Simulation summary

compound; space group; case; functional; remark; electron band mass [m_0]
C36H34N2NiO6; P-1; -; r2SCAN+rVV10; -; 2.80
Na2SbO(OH)5; P-1; -; r2SCAN meta-GGA; -; 0.47
LiAuH2S2; Pm; at 12 GPa; r2SCAN meta-GGA; doubtful; 0.36
P₄N₄Br₈; P4₂/n; -; r2SCAN+rVV10; -; 1.20
C17H16ClNO; P21; -; r2SCAN+rVV10; -; 5.10
AlCrWO6; P-31c; -; r2SCAN+U; -; 2.00
RbCdInF₆; Imma; -; r2SCAN meta-GGA; -; 0.55
AuCl2; P-1; -; r2SCAN+rVV10; -; 1.20
K₂BeSiSe₄; Fddd; -; r2SCAN+rVV10; -; 1.20
ruthenocene (C₁₀H₁₀Ru); -; +1.5% shear strain between [100] and [001]; r2SCAN+D3(BJ); -; 1.35
FeBrO₂; P2/c; -; r2SCAN+U; -; 2.20
BaMgTeSe; Pm; -; DFT-LDA; -; 0.92
NaAgTe; P6₃/mmc; -; DFT (PBEsol); doubtful: the gap is so narrow that the bands may be inverted; 0.03
lutetium niobate (LuNbO₄); P4/nbm; -; DFT (PBEsol); doubtful; 2.98
scandium oxyorthosilicate (Sc₂SiO₅); Pnma; -; LAK; -; 1.75
BiAlF₆; R3̄; -; optB88-vdW; -; 1.01